tetragonal Rh2IrInB (rhodium iridium indium boride) (space group P4/mmm, tetragonal) / DFT-r2SCAN / hull distance: 31 meV/atom / cohesive energy (E_coh): 5.67 eV per atom / electronic density of states at the Fermi level N(EF): 0.60 per eV per atom / γ_band: 7.10 mJ/(mol K²) / D_calc: 12.45 g/cm³ / ΔEf with SOC: -0.341 eV per atom
monoclinic Ca5Y intermetallic (space group P2/m, monoclinic) / DFT-r2SCAN / hull distance: 66 meV/atom / cohesive energy (E_coh): 2.36 eV per atom / electronic density of states at the Fermi level N(EF): 0.86 per eV per atom / γ_band: 12.18 mJ/(mol K²) / D_calc: 1.94 g/cm³
rhombohedral Mn2PtAuSb2 (manganese platinum gold antimonide) (space group R3m, rhombohedral) / DFT-r2SCAN / hull distance: 15 meV/atom / cohesive energy (E_coh): 3.86 eV per atom / electronic density of states at the Fermi level N(EF): 0.20 per eV per atom / γ_band: 2.82 mJ/(mol K²) / D_calc: 9.82 g/cm³ / ΔEf with SOC: -0.424 eV per atom
tetragonal La2NiRh3Ga4 intermetallic (space group P-4m2, tetragonal) / DFT-r2SCAN / hull distance: 40 meV/atom / cohesive energy (E_coh): 4.80 eV per atom / electronic density of states at the Fermi level N(EF): 0.60 per eV per atom / γ_band: 14.2 mJ/(mol K²) / D_calc: 8.29 g/cm³